crystal & space group & method & remark & ΔE_mix vs. Cc GeSSe and Cc SiSSe [meV/atom] \\
\hline
Si3GeS4Se4 & P1, triclinic & PBEsol+D3(BJ) & doubtful: it includes the strain energy of another functional's geometry & -1.758 \\